DFT results

| Compound | Symmetry | Method | Lattice thermal conductivity along the a axis at 300 K from the Boltzmann transport equation with HSE06 [W m-1 K-1] | BTE-calculated LTC along the b axis at 300 K using HSE06 [W m-1 K-1] | BTE-predicted c-direction phonon thermal conductivity κph at 300 K in HSE06 [W m-1 K-1] | HSE06 BTE mean free path Λ50 at 50% thermal conductivity accumulation at 300 K [nm] | Tr(κL)/3 of the isotope-pure crystal at 300 K from the phonon Boltzmann equation with HSE06 [W m-1 K-1] | Four-phonon scattering fraction for heat-carrying phonons at 300 K (BTE, HSE06) [%] |
|---|---|---|---|---|---|---|---|---|
| CuSnON | Pmc21 | HSE06 | 10.47 | 7.43 | 10.45 | 29.7 | 9.65 | 22.8 |